Calculations on monoclinic Ag4 Tm2 Zn3 (space group C2/m) with a learned potential, quasi-harmonic to first order, at constant pressure, on a structure that the potential relaxed and DFT didn't yield a MLIP-predicted specific heat at constant pressure at room temperature of 225.0 J/(mol K).

Calculations on hexagonal K1 P1 Sn1 (space group P6₃mc) with PET-OMAD-S (machine-learned potential) yield a wavenumber of the lowest-lying optical phonon at the Brillouin zone centre (negative if imaginary) of 39.96 cm⁻¹, an average linear CTE at room temperature of 6.212 ppm/K, an in-plane (⊥ c) coefficient of linear thermal expansion at room temperature of 28.49 ppm/K, a c-axis coefficient of thermal expansion (CTE) at room temperature of -38.34 ppm/K, a macroscopic Grüneisen parameter at room temperature of 0.409 and an isobaric heat capacity Cp at room temperature of 70.92 J/(mol K).

Calculations on Heusler LuPd₂Sn with DFT-PBEsol yield a wavenumber of the lowest-lying optical phonon at the Brillouin zone centre (negative if imaginary) of 78.29 cm⁻¹, an average linear CTE at room temperature of 15.96 ppm/K, a macroscopic Grüneisen parameter at room temperature of 2.814, an isobaric heat capacity Cp at room temperature of 102.84 J/(mol K) and a third-law entropy at 298.15 K of 183.88 J/(mol K).

With harmonic phonons (r2SCAN+U, with PBEsol+U's Born charges), we obtain for triclinic Cr2 F15 Li9 (space group P1̄) a mean phonon wavenumber at the r²SCAN+U level of 328 cm⁻¹, an upper limit of the r²SCAN+U phonon spectrum of 662 cm⁻¹, a r2SCAN+U ZPE of 61.1 meV atom⁻¹ and a harmonic isochoric heat capacity at 298 K from r2SCAN with a Hubbard U correction of 520 J/(mol K).

Calculations on CsInPo2 (space group I4/mcm) with PBEsol, harmonic yield an edge ratio ν_high/ν_low of the lowest-frequency vibrational band gap calculated with PBEsol (1 if no gap opens) of 1.25, a ZPE (PBEsol) of 13.4 meV atom⁻¹ and a PBEsol vibrational entropy S_vib at 298 K of 222.4 J/(mol K).

Calculations on rhombohedral K1 N1 O3 (space group R3m) with PET-MAD, harmonic (on a structure that the potential relaxed and DFT didn't) yield an ω_upper/ω_lower of the lowest phonon gap (MLIP, 1 if none) of 3.93, an EZP (ML potential) of 87.9 meV atom⁻¹, a vibrational contribution to the entropy at T = 298 K (ML potential) of 128.0 J/(mol K) and a harmonic heat capacity at 298 K by a learned potential of 84.5 J/(mol K). Experiment gives K1 N1 O3 (Pnma) a heat capacity of 96.3 J/(mol K) (298 K). Experiment gives K1 N1 O3 (orthorhombic, Pnma) a standard entropy of 133 J/(mol K).

With PET-OMAD-S (machine-learned potential), we obtain for CaAlSiH (space group P3m1) a wavenumber of the lowest-lying optical phonon at the Brillouin zone centre (negative if imaginary) of 183.3 cm⁻¹, an average linear CTE at room temperature of 17.68 ppm/K, an in-plane (⊥ c) coefficient of linear thermal expansion at room temperature of 6.347 ppm/K, a c-axis coefficient of thermal expansion (CTE) at room temperature of 40.34 ppm/K, a macroscopic Grüneisen parameter at room temperature of 1.407 and an isobaric heat capacity Cp at room temperature of 75.04 J/(mol K).

With PET-OMAD, anharmonic (SCPH), at 300 K (on a structure that the potential relaxed and DFT didn't), we obtain for rhombohedral Ag2 Cl6 Na1 Y1 (space group R3̄) (temperature: 300) an equilibrium volume at room temperature (SCPH, MLIP) of 26.17 Å^3/atom and a vibrational entropy at 300 K by SCPH in a learned potential of 424 J/(mol K).

With PET-OMAD-S (machine-learned potential), we obtain for rock-salt LiCl an average linear CTE at room temperature of 46.16 ppm/K, a macroscopic Grüneisen parameter at room temperature of 2.054, an isobaric heat capacity Cp at room temperature of 49.86 J/(mol K) and a third-law entropy at 298.15 K of 58.04 J/(mol K). Experiment gives it a linear thermal expansion coefficient of 44.76 10⁻⁶/K (cubic, X-ray lattice constants), a Grüneisen parameter of 1.82, a heat capacity of 49.87 J/(mol K) (273 K) and a standard entropy of 59.29 J/(mol K) (NaCl type, 298 K).

With r2SCAN, harmonic, we obtain for cubic Be1 Ni2 Si1 (space group Fm3̄m) (element: Ni) an upper-to-lower edge frequency ratio of the lowest phonon band gap (r2SCAN, 1 if no gap) of 1.42, a r2SCAN-calculated energy of zero-point motion of 51.1 meV atom⁻¹, an entropy of lattice vibrations at 298 K at the r2SCAN level of 91.6 J/(mol K), a r2SCAN Ni-projected mean phonon frequency ⟨ω⟩ of 180 cm⁻¹, a mean force constant of Ni (r2SCAN) of 130 N/m and a single-axis r.m.s. atomic displacement √⟨u²⟩ of Ni at T = 0 K (r2SCAN meta-GGA) of 0.043 Å.

Calculations on Ti3AlC (space group Pm-3m) with PET-OMAD-S (machine-learned potential) yield a wavenumber of the lowest-lying optical phonon at the Brillouin zone centre (negative if imaginary) of 249.6 cm⁻¹, an average linear CTE at room temperature of 5.828 ppm/K, a macroscopic Grüneisen parameter at room temperature of 1.097, an isobaric heat capacity Cp at room temperature of 101.85 J/(mol K) and a third-law entropy at 298.15 K of 104.10 J/(mol K).

With a learned potential, quasi-harmonic to first order, at constant pressure, on a structure that the potential relaxed and DFT didn't, we obtain for orthorhombic Ge4 Ir3 La2 (space group Cmcm) a MLIP-predicted specific heat at constant pressure at room temperature of 216.9 J/(mol K).